Computed values

| formula | space group | case | method | result |
|---|---|---|---|---|
| VTaSi6C8 | Pm | uniaxially strained by +3% along [100], zero transverse strain | DFT (r2SCAN) | spectral reflectance at 589 nm 29.54 %; real part of the complex refractive index at 589 nm 3.312; imaginary refractive index (589 nm) 0.457; real part of the complex refractive index at 193 nm 2.964; imaginary refractive index (193 nm) 1.563 |
| CrNbF6 | P-1 | at 300 K | r2SCAN+U | median free path ℓ of the phonons that carry heat 7.3 nm; median group speed of heat-conducting phonon modes 2.9 km s⁻¹; median phonon lifetime (heat-carrying modes) 2.6 ps |
| Ni5Lu | P6/mmm | - | DFT (r2SCAN) | maximum local magnetic moment 0.52 μB; magnetization 0.29 T; magnitude of the spin polarisation of the Fermi-level density of states 52 %; energy of the lowest non-ferromagnetic order relative to the ferromagnetic state 26 meV per magnetic atom |
| half-Heusler RuNbSb(210) slab | F-43m | - | DFT (r2SCAN) | surface energy 2.16 J/m2 |